Calculated properties

| formula | space group | theory | remark | result |
|---|---|---|---|---|
| orthorhombic Na₂LiCrF₇ | No. 46 | PBE+U | another spin order may be lower | net moment 2.00 μB/formula unit |
| cubic Mn₃Ge | No. 223 | HSEsol | other calculations of this phase find no net moment | net magnetic moment 11.99 μB per formula unit |
| Fe2MnNi5 | Pmmm | LDA | another spin order may be lower | net moment 10.66 μB/formula unit |
| C12H8MnN2O4 | C2/c | r2SCAN+rVV10 | - | net moment per formula unit 0.00 μB |
| rhombohedral LuSc₂Hf₆ | No. 160 | PBEsol | - | total magnetic moment 0.00 μB per formula unit |
| Cr4TiSe8 | P-3m1 | PBEsol | - | net moment 10.61 μB/formula unit |
| Na3LiFe4O8 | P1 | PBEsol | - | magnetic moment per formula unit 0.00 μB |
| trigonal TaV₃Ga₂C₂ | No. 156 | r²SCAN | - | total magnetic moment per formula unit 0.26 μB |